First-principles data

formula & symmetry & method & remark & total magnetic moment [μB/formula unit] \\
\hline
Mn2In3 & P4/m & r2SCAN meta-GGA & not the ground state & 8.08 \\